We ran HSE06 on TiNb4 (R-3m) and found that its volume of the conventional unit cell (hexagonal axes, Z = 3) is 265.3 Å³.